{"formula": "Fe2Ni3", "sg": "P4/mmm", "xc": "r2SCAN meta-GGA", "negative of the reaction energy (−ΔEr) with solid S [eV per S atom]": 1.05, "weight gain in the first step of sulfur uptake [%]": 11.1}